Computed values

DFT-r2SCAN gives orthorhombic zinc tin oxide ZnSn2O5 (Cmcm, orthorhombic) a net magnetic moment of 0.00 μB per formula unit.
DFT-r2SCAN predicts that YBiO2Cl2 (P4mm) has a net magnetic moment per formula unit of 0.00 μB.
DFT-r2SCAN gives orthorhombic NbTiEuNaO6F (Imma, orthorhombic) a total spin moment of 6.00 μB/formula unit.
DFT (LDA) gives trigonal CoNiCu2 intermetallic (P3m1, trigonal) (remark: another spin order may be lower) a total spin moment of 1.69 μB/formula unit.
HSE06+D3 predicts that trigonal barium hafnium iodide BaHfI6 (P312, trigonal) has a net magnetic moment of 0.00 μB/formula unit.
DFT-r2SCAN predicts that tetragonal CsSmSn intermetallic (P4/nmm, tetragonal) (remark: 4f moments left out) has a magnetic moment per formula unit of 0.00 μB.
PBEsol+SOC gives tetragonal U2Ir2Sn intermetallic (P4/mbm, tetragonal) (remark: doubtful; other calculations of this phase find no net moment) a total magnetic moment of 1.25 μB/formula unit.
DFT-r2SCAN gives monoclinic Lu3Ba4HO7I2 (P21, monoclinic) a magnetic moment of 0.00 μB per formula unit.
r²SCAN+rVV10 gives Sr2Ag2I (R-3m) a total spin moment of 0.00 μB per formula unit.
HSE06+D3 predicts that CdZnCl4 (P2/c) has a magnetic moment of 0.00 μB/formula unit.
DFT-r2SCAN predicts that tetragonal Sr4OF6 (P42/nmc, tetragonal) has a total magnetic moment of 0.00 μB per formula unit.
DFT-r2SCAN predicts that orthorhombic barium cadmium oxide BaCd2O3 (Immm, orthorhombic) has a total spin moment of 0.00 μB/formula unit.
HSEsol predicts that ScZn8Si7Sb16 (I-4) has a magnetic moment of 0.00 μB per formula unit.
PBE+U predicts that orthorhombic barium nickel iron oxide Ba2NiFe2O6 (Cmce, orthorhombic) has a net magnetic moment per formula unit of 0.00 μB.
rSCAN gives LiCoO2 (P4/mmm) (remark: another spin order may be lower) a magnetic moment of 3.04 μB/formula unit.
DFT-PBE gives LiMnAs (P4/nmm) (remark: other calculations of this phase find no net moment) a net moment of 1.53 μB per formula unit.